{"compound": "Gd5Ge3C", "space_group": "P63/mcm", "method": "r2SCAN", "total spin moment per formula unit [μB]": 0.00}
{"compound": "Nb3VSe6", "space_group": "P6322", "method": "PBEsol", "magnetic moment [μB per formula unit]": 2.02}
{"compound": "MgHgSe₂", "space_group": "I-42d, no. 122", "method": "r2SCAN+rVV10", "total magnetic moment [μB/formula unit]": 0.00}
{"compound": "AcFeSiH", "space_group": "P4/nmm, no. 129", "method": "r2SCAN", "total magnetic moment per formula unit [μB]": 0.00}
{"compound": "RbAu₄Sn₅", "space_group": "P6₃/mmc, no. 194", "method": "r2SCAN", "magnetic moment per formula unit [μB]": 0.00}
{"compound": "Sr2CaAsN", "space_group": "Imma", "method": "r2SCAN+rVV10", "total spin moment [μB per formula unit]": 0.00}
{"compound": "LiGe₃Te₄", "space_group": "Cmmm, no. 65", "method": "r2SCAN+rVV10", "total magnetization [μB per formula unit]": 0.00}
{"compound": "Na₅Cr₂Nb₃O₁₀", "space_group": "R3m, no. 160", "method": "r2SCAN", "net moment [μB/formula unit]": 0.00}
{"compound": "Sc₃TiO", "space_group": "Pm-3m, no. 221", "method": "PBEsol", "remark": "not the ground state", "net moment [μB/formula unit]": 1.96}
{"compound": "MoCl₃", "space_group": "R-3c, no. 167", "method": "HSE06", "remark": "not the ground state; doubtful: two programs disagree under PBEsol", "total magnetic moment [μB/formula unit]": 3.0}
{"compound": "Li₂Ba₂USe₅", "space_group": "C2/m, no. 12", "method": "r2SCAN+rVV10", "magnetic moment per formula unit [μB]": 0.00}
{"compound": "RuAl₂Sn₄", "space_group": "P4/mmm, no. 123", "method": "r2SCAN", "total magnetic moment [μB per formula unit]": 0.00}
{"compound": "Na2NiV2O7", "space_group": "P1", "method": "PBE+U", "remark": "another spin order may be lower", "magnetic moment [μB/formula unit]": 2.00}
{"compound": "CaNi₅", "space_group": "Imma, no. 74", "method": "r2SCAN", "net magnetic moment [μB per formula unit]": 2.6}
{"compound": "NaCl-type InSb", "method": "r2SCAN+rVV10", "net magnetic moment [μB per formula unit]": 0.00}
{"compound": "LaSi", "space_group": "Cmcm, no. 63", "method": "r2SCAN", "remark": "the magnetic order is undecided", "net moment per formula unit [μB]": 0.15}
{"compound": "Tb2PtAl6Si4", "space_group": "R-3m", "method": "r2SCAN", "remark": "4f moments left out", "net magnetic moment [μB/formula unit]": 0.00}
{"compound": "Ba₂AsF", "space_group": "R-3m, no. 166", "method": "r2SCAN", "magnetic moment [μB/formula unit]": 0.00}
{"compound": "Fe₂O₃", "space_group": "R-3c, no. 167", "method": "PBE+U", "remark": "other calculations of this phase find no net moment", "magnetic moment per formula unit [μB]": 10.00}
{"compound": "NbSn", "space_group": "P2₁3, no. 198", "method": "r2SCAN", "total spin moment per formula unit [μB]": 0.00}
{"compound": "orthorhombic CaTiO₃", "space_group": "Pnma, no. 62", "method": "r2SCAN+U+rVV10", "total magnetic moment [μB per formula unit]": 0.00}
{"compound": "Cu₃BS₃", "space_group": "R3c, no. 161", "method": "HSE06", "total magnetic moment [μB/formula unit]": 0.00}
{"compound": "SrLaPd₂As₂O₂", "space_group": "P4mm, no. 99", "method": "r2SCAN", "net moment [μB/formula unit]": 0.00}
{"compound": "BaNi₁₂B₆", "space_group": "R-3m, no. 166", "method": "r2SCAN", "M_tot per f.u. [μ_B]": 0.00}
{"compound": "MnFeCo₃Ni₃", "space_group": "Cccm, no. 66", "method": "HSE06", "remark": "another spin order may be lower", "net magnetic moment [μB/formula unit]": 14.97}
{"compound": "Co₄LiIn₃", "space_group": "P4/mmm, no. 123", "method": "r2SCAN+rVV10", "remark": "another spin order may be lower", "net moment [μB/formula unit]": 4.71}
{"compound": "Rb₄K₂Hg₂O", "space_group": "C2/m, no. 12", "method": "r2SCAN", "magnetic moment per formula unit [μB]": 0.44}
{"compound": "P₂O₅", "space_group": "P321, no. 150", "method": "r2SCAN", "magnetic moment [μB per formula unit]": 0.00}
{"compound": "CuMnCr₂O₆", "space_group": "P1, no. 1", "method": "r2SCAN+U", "total magnetization [μB per formula unit]": 8.0}
{"compound": "MnCuP", "space_group": "P-62m, no. 189", "method": "r2SCAN", "M_tot per f.u. [μ_B]": 0.00}
{"compound": "Nb6V7", "space_group": "R-3m", "method": "PBE", "total spin moment [μB per formula unit]": 0.00}
{"compound": "Pr2O2S", "space_group": "P-3m1", "method": "r2SCAN+rVV10", "remark": "4f moments left out", "total spin moment [μB/formula unit]": 0.00}